Calculated properties

Crystal & Space group & Theory & Result \\
\hline
Nb5Si3 & P63/mcm & r²SCAN & percent a-axis strain at 1% volumetric strain 0.32; Δc/c0 in percent at a ΔV/V0 of 1% 0.36 \\
titanium selenide (TiSe₅) & Cmcm, orthorhombic & r²SCAN+rVV10 & percent a-axis strain at 1% volumetric strain 0.11; percent change in lattice parameter b per 1% change in volume 0.69; Δc/c0 in percent at a ΔV/V0 of 1% 0.20 \\
calcium platinum oxide (Ca₄PtO₆) & R-3c, rhombohedral & r²SCAN & percent a-axis strain at 1% volumetric strain 0.39; Δc/c0 in percent at a ΔV/V0 of 1% 0.21 \\
BaTi4O9 & Pmmn & r²SCAN & percent a-axis strain at 1% volumetric strain 0.21; percent change in lattice parameter b per 1% change in volume 0.38; Δc/c0 in percent at a ΔV/V0 of 1% 0.41 \\
ordered Mg₀.₂₅Zn₀.₇₅S & Pm, monoclinic & r²SCAN & percent a-axis strain at 1% volumetric strain 0.31; percent change in lattice parameter b per 1% change in volume 0.35; Δc/c0 in percent at a ΔV/V0 of 1% 0.34 \\
perovskite SrCeO₃ & - & r²SCAN & percent a-axis strain at 1% volumetric strain 0.29; percent change in lattice parameter b per 1% change in volume 0.38; Δc/c0 in percent at a ΔV/V0 of 1% 0.32 \\
hafnium sulfide (HfS) & I4₁md, tetragonal & r²SCAN & percent a-axis strain at 1% volumetric strain 0.31; Δc/c0 in percent at a ΔV/V0 of 1% 0.37 \\
Sr₆CaSn(BO₃)₆ & R-3, rhombohedral & r²SCAN & percent a-axis strain at 1% volumetric strain 0.43; Δc/c0 in percent at a ΔV/V0 of 1% 0.14 \\
BaSb₂B₄O₁₂ & C2/c, monoclinic & r²SCAN & percent a-axis strain at 1% volumetric strain 0.08; percent change in lattice parameter b per 1% change in volume 0.18; Δc/c0 in percent at a ΔV/V0 of 1% 0.65 \\
ordered Sr₀.₂Ca₀.₈O & C2/m, monoclinic & r²SCAN & percent a-axis strain at 1% volumetric strain 0.33; percent change in lattice parameter b per 1% change in volume 0.34; Δc/c0 in percent at a ΔV/V0 of 1% 0.33 \\
barium gadolinium scandium oxide (BaGd₂Sc₂O₇) & P4₂/mnm, tetragonal & r²SCAN & percent a-axis strain at 1% volumetric strain 0.33; Δc/c0 in percent at a ΔV/V0 of 1% 0.34 \\
scandium tantalum oxide (Sc₆TaO₁₂) & R-3, rhombohedral & r²SCAN & percent a-axis strain at 1% volumetric strain 0.36; Δc/c0 in percent at a ΔV/V0 of 1% 0.29 \\